Calculated properties

manganese(II) telluride (1 1 1) (F-43m) was studied in r2SCAN+rVV10 (remark: may be polar), where its surface energy σ equals 0.58 J/m^2.
Within r2SCAN, delta′-strontium metasilicate (1 0 0) is found to have a surface energy σ of 0.85 J/m^2.
Within r2SCAN+rVV10, Au3Ba4Ra2Sb3 (0001) (P-3m1) (remark: may be polar) is found to have a surface energy σ of 0.65 J/m^2.
Cu3Hf (11-20) (P6_3/mmc) was studied in r2SCAN, where its surface energy σ equals 1.85 J/m^2.
Within HSE06, D0a Cu3Ti (1 0 0) (8.5 Å thick film) (remark: doubtful: it includes the strain energy of another functional's geometry) is found to have a surface energy σ of 1.83 J/m^2.
Within r2SCAN+rVV10, Bi4SnIn2Cd (0 0 1) (I-42m) is found to have a surface energy σ of 0.48 J/m^2.
Within r2SCAN+SOC, Al4RhIr3 (1 0 0) (I4/mmm) (10.6 Å thick film) (remark: doubtful: it includes the strain energy of another functional's geometry) is found to have a surface energy σ of 2.02 J/m^2.
Within r2SCAN, V2CuAg5O8 (1 0 -4) (P1) (remark: may be polar) is found to have a surface energy σ of 0.54 J/m^2.
Within r2SCAN+rVV10, RaSbO2I (0 1 0) (Cmcm) is found to have a surface energy σ of 0.40 J/m^2.
Within r2SCAN, Ga5CoU (0 0 1) (P4/mmm) is found to have a surface energy σ of 1.41 J/m^2.
Al3CuPN5 (0 5 1) (C222_1) was studied in r2SCAN, where its surface energy σ equals 2.52 J/m^2.
InTeS2 (11-20) (R-3m) (13.2 Å thick film) was studied in SevenNet-l3i5 (machine-learned potential), where its surface energy σ equals 0.16 J/m^2.
Within r2SCAN, BaO3 (1 2 0) (Aea2) (remark: may be polar) is found to have a surface energy σ of 0.66 J/m^2.
Within SevenNet-l3i5 (machine-learned potential), Ga3Re (1 0 0) (P4_2/mnm) (6.5 Å thick film) is found to have a surface energy σ of 1.39 J/m^2.
GaInPd2 (11-23) (P6_3/mmc) was studied in r2SCAN, where its surface energy σ equals 1.33 J/m^2.
Zr8C2N (1 0 0) (C2/m) (Zr-terminated, with Zr3C beneath) was studied in r2SCAN, where its surface energy σ equals 1.76 J/m^2.